Cu2ScAlSe4 [I-42m, no. 121] by PBEsol => unit-cell volume (Z = 2) 357.5 Å³